Calculated properties

| crystal | method | E_v(BP) - E_v(Ca3SiO) [eV] | E_c(BP) - E_c(Ca3SiO) [eV] |
|---|---|---|---|
| F-43m BP(110) on Pnma Ca3SiO(001) | r2SCAN+rVV10 with HSE06 band edges | -1.65 | -0.25 |